First-principles data

crystal  space group  theory  result
HfZrPt2  Amm2, orthorhombic  r²SCAN  unit cell volume 151.2 Å³; number of formula units Z 2
Rb3Cu2PdF9  C2, monoclinic  r2SCAN+U  unit cell volume 437.1 Å³; number of atoms in the cell 30